DFT (PBEsol) predicts that NbB3 (C2/c, No. 15) has a ⟨v_F²⟩^(1/2) of 0.58 ×10⁶ m/s, a logarithmic average phonon frequency ω_log of 39 meV, an Allen–Dynes root-mean-square phonon frequency ω2 of 52 meV, a λ⟨ω²⟩ of 1100 meV², a phonon energy at which the cumulative electron-phonon coupling λ(ω) reaches half its total of 29 meV and an energy of the highest-frequency phonon mode of 120 meV.